A sulfur-site vacancy (VS) in orthorhombic CuGaSeS (space group I2_12_12_1, orthorhombic) was studied in r2SCAN with HSE06 band edges, where its unpaired-electron count n_unp at a net charge of +2 equals 0.00, its unpaired-electron count n_unp at a net charge of 0 equals 0.00, its unpaired-electron count n_unp at a net charge of -1 equals 1 and its unpaired-electron count n_unp at a net charge of -2 equals 0.00.
Within r2SCAN+rVV10, cubic Au(100) on top of orthorhombic LaYO3(100) is found to have a shortest nearest-neighbour distance across the interface of 2.28 angstrom and an interface dipole potential of 1.36 eV.
Within r2SCAN+rVV10, P-6m2 MoP(10-10) on Pm-3m PrCd(110) is found to have a work of separation W_sep of 2.86 J/m^2, a shortest nearest-neighbour distance across the interface of 2.77 angstrom and a ΔΦ (film relative to the substrate) of 2.00 eV.
Within HSE06, rhombohedral Mn2Al2HfON4 (space group R-3m, rhombohedral) is found to have a calculated smallest direct band-gap energy Eg,dir of 2.19 eV and a calculated band gap including spin-orbit coupling of 2.16 eV.